DFT results

As1 Cu1 Ge1 P1 (R3m, #160) | PET-OMat-S (machine-learned potential) | unit cell volume (hexagonal axes) 246.0 Å³ | number of formula units Z 3
Fe3Al2Si4 (Cmcm) | HSE06+D3 | volume of the conventional unit cell (36 atoms) 416.5 Å³
Ge2 Mn1 O7 Y1 (Cmme, #67) | PBE+U | volume of the unit cell 512.6 Å³ | number of atoms in the cell 44
Cd1 Zn2 Zr1 (F-43m, #216) | vdW-DF3-opt1 | cell volume 279.5 Å³ | number of formula units Z 4 | volume per atom 17.47 Å³